DFT results

FeCoMn<sub>2</sub> (F-43m) was studied in GGA-PBE, where its volume of the conventional unit cell (Z = 4) equals 182.6 Å³.

L-Mg<sub>2</sub>NF was studied in HSE, where its volume of the conventional unit cell equals 174.9 Å³ and its number of atoms in the cell equals 16.

Ni(ClO<sub>4</sub>)<sub>2</sub> (nickel(II) perchlorate) (R-3) was studied in r²SCAN+U+rVV10, where its volume of the conventional unit cell (hexagonal axes, 33 atoms) equals 407.9 Å³.

Within r²SCAN, K<sub>2</sub>MgZrO<sub>4</sub> (C2/m) is found to have a volume of the conventional unit cell (16 atoms) of 218.9 Å³ and a volume per atom of 13.68 Å³.

Hf<sub>5</sub>ZrC<sub>3</sub>N<sub>3</sub> (Cm) was studied in MACE-MPA-0 (machine-learned potential), where its volume of the conventional unit cell (24 atoms) equals 292.9 Å³ and its volume per atom equals 12.20 Å³.

Within BLYP, Cs<sub>2</sub>MoF<sub>6</sub> (P-3m1) is found to have a volume of the conventional unit cell (9 atoms) of 185.5 Å³.

Within GGA-PBE, Sc<sub>3</sub>Hf<sub>3</sub>FeGa<sub>2</sub> (P-62m) is found to have a volume of the conventional unit cell (9 atoms) of 179.5 Å³.

Li<sub>7</sub>TaO<sub>6</sub> (P1) was studied in r²SCAN, where its volume of the conventional unit cell equals 124.9 Å³, its number of atoms in the cell equals 14 and its volume per atom equals 8.920 Å³.

Bi<sub>2</sub>O<sub>2</sub>Te (bismuth oxytelluride) (I4/mmm) was studied in r²SCAN, where its volume of the conventional unit cell equals 203.5 Å³, its number of formula units Z equals 2 and its volume per atom equals 20.35 Å³.

Ga<sub>3</sub>VO<sub>7</sub> (R3m) was studied in r²SCAN, where its volume of the conventional unit cell (hexagonal axes, 33 atoms) equals 391.7 Å³.

Within GGA-PBEsol, Cs2Sr2SbAs (P4mm) is found to have a volume of the conventional unit cell of 258.6 Å³ and a number of formula units Z of 1.

Within r²SCAN, olivine-type dicalcium germanate is found to have a volume of the conventional unit cell of 404.3 Å³ and a number of formula units Z of 4.